Within DFT-HSE06, substitutional Cl on the O site in Zn3BeO4 (zinc beryllium oxide) (space group Pmn21) (site 4b at 0.22 0.68 0.6) is found to have an ε(1+/0) − Ev of 3.43 eV and an Ec − ε(1+/0) of 0.06 eV. Substitutional Pr on the In site in Mg2InPN4 (space group Pmn21) was studied in r²SCAN with HSE06 band edges (remark: 4f levels left out), where its ε(1+/0) − Ev equals 0.10 eV and its Ec − ε(1+/0) equals 3.12 eV.